Computed values

Compound	Space group	Functional	Remark	Energy of formation [eV per atom]	expt.
Cu2Si	Immm	PET-OMat-S (machine-learned potential)	-	0.01	-
Sc<sub>2</sub>ZrGa	#25	r2SCAN	-	-0.28	-
RbKMoCl<sub>4</sub>Br<sub>2</sub>	#5	PBEsol	-	-1.40	-
Cr<sub>3</sub>P<sub>4</sub>	#71	LDA	doubtful: it includes the strain energy of another functional's geometry	-0.42	-
SrCrF6	R-3	r2SCAN	-	-3.33	-
zinc-blende indium monophosphide	-	RPBE	-	-0.25	formation enthalpy = -88.7 kJ/mol, or -0.46 eV/atom (298 K)
Ba<sub>2</sub>Zn<sub>5</sub>O<sub>7</sub>	#36	r2SCAN	-	-1.96	-
Na<sub>5</sub>InS<sub>4</sub>	#11	PBEsol	-	-1.03	-
KTlUI<sub>6</sub>	#163	r²SCAN+U	-	-1.16	-
BaPd<sub>2</sub>Si<sub>2</sub>	#63	r2SCAN	-	-0.75	-
NpAl<sub>2</sub>	#227	r2SCAN	-	-0.44	-
FeZn<sub>3</sub>	#166	r2SCAN	-	0.00	-
Rb2LiPuBr5	Cmc21	r²SCAN+U	-	-1.91	-
Li5Cu2Al2	P-3m1	r2SCAN	-	-0.14	-
B2 CoGa	-	RPA@PBEsol	doubtful: it includes the strain energy of another functional's geometry	-0.24	formation enthalpy = -71 kJ/mol (B2)
Sc4Pd2CuAg	R-3m	r2SCAN	-	-0.58	-